DFT results

amorphous Hf₀.₉₂Al₀.₀₈O₁.₉₆ was studied in r2SCAN+rVV10 (remark: a learned potential made the glass), where its vibrational entropy S_vib at room temperature equals 2.39 k_B per atom and its ZPVE equals 69.1 meV atom⁻¹.

Mn₈N (Fm3̄m, cubic) was studied in PBEsol+DMFT, where its electronic heat capacity coefficient equals 35.361 mJ/(mol K²).

Cs₂MnSnTe₄ (Fddd, orthorhombic) was studied in r2SCAN+rVV10, where its vibrational contribution to the entropy at 50 K equals 108.0 J/(mol K), its vibrational contribution to the entropy at 100 K equals 210.4 J/(mol K), its vibrational contribution to the entropy at 200 K equals 336.0 J/(mol K), its vibrational contribution to the entropy at 298 K equals 413.6 J/(mol K), its vibrational contribution to the entropy at 600 K equals 551.2 J/(mol K) and its vibrational contribution to the entropy at 1000 K equals 652.8 J/(mol K).

Within r2SCAN, Ba₂Ca₃Sn₄ (P2₁/c, monoclinic) is found to have a hull distance of 16 meV atom⁻¹, an E_coh per atom of 3.38 eV/atom, a density of states at the Fermi energy of 0.89 per eV per atom, a bare Sommerfeld coefficient of 18.99 mJ/(mol K²), a volumetric mass density of 4.60 g cm⁻³ and an energy of formation including the spin-orbit interaction of -0.787 eV/atom.

W₂NiIr₉ (P4/mmm, tetragonal) was studied in r2SCAN, where its hull distance equals 14 meV atom⁻¹, its E_coh per atom equals 7.29 eV/atom, its density of states at the Fermi energy equals 0.56 per eV per atom, its bare Sommerfeld coefficient equals 15.8 mJ/(mol K²), its volumetric mass density equals 21.02 g cm⁻³ and its energy of formation including the spin-orbit interaction equals -0.231 eV/atom.

rock-salt GdBi was studied in r2SCAN+rVV10, where its hull distance equals 0.0 meV atom⁻¹, its E_coh per atom equals 4.52 eV/atom, its density of states at the Fermi energy equals 0.12 per eV per atom, its bare Sommerfeld coefficient equals 0.56 mJ/(mol K²), its volumetric mass density equals 9.52 g cm⁻³ and its energy of formation including the spin-orbit interaction equals -1.093 eV/atom.

W₃O₇(PO₄) (P2₁2₁2₁, orthorhombic) was studied in r2SCAN, where its hull distance equals 0.0 meV atom⁻¹, its E_coh per atom equals 6.25 eV/atom, its density of states at the Fermi energy equals 0.14 per eV per atom, its bare Sommerfeld coefficient equals 5.1 mJ/(mol K²), its volumetric mass density equals 6.07 g cm⁻³ and its energy of formation including the spin-orbit interaction equals -2.335 eV/atom.

Within r2SCAN, V₅Sb₄ (I4/m, tetragonal) is found to have an isochoric heat capacity CV at T = 50 K of 60.3 J/(mol K), an isochoric heat capacity CV at T = 100 K of 139.5 J/(mol K), an isochoric heat capacity CV at T = 200 K of 196.2 J/(mol K), an isochoric heat capacity CV at T = 298 K of 210.6 J/(mol K), an isochoric heat capacity CV at T = 600 K of 220.5 J/(mol K) and an isochoric heat capacity CV at T = 1000 K of 223.2 J/(mol K).

Within r2SCAN, harmonic, at constant volume, PrNiPbH₂ (P6₃/mmc, hexagonal) is found to have a molar heat capacity at constant volume at 298 K (harmonic, r²SCAN) of 88.5 J/(mol K).

amorphous Cu68N32 was studied in r2SCAN (remark: a learned potential made the glass), where its vibrational entropy S_vib at room temperature equals 3.48 k_B per atom and its ZPVE equals 51.9 meV atom⁻¹.

Sr5Pt2Au (I4/mcm) was studied in r2SCAN, where its hull distance equals 0.0 meV atom⁻¹, its E_coh per atom equals 3.71 eV/atom, its density of states at the Fermi energy equals 0.58 per eV per atom, its bare Sommerfeld coefficient equals 10.96 mJ/(mol K²), its volumetric mass density equals 6.80 g cm⁻³ and its energy of formation including the spin-orbit interaction equals -0.714 eV/atom.

Within PBEsol+DMFT, W₃VSi₂C₆ (P3m1, trigonal) is found to have an electronic heat capacity coefficient of 22.81 mJ/(mol K²).